According to HSE, FeO₃Ti (space group P1) has a calculated Eg^dir of 2.57 eV. At the r2SCAN+rVV10 level, MnRb₂Se₂ (space group Ibam) shows a calculated Eg^dir of 2.59 eV.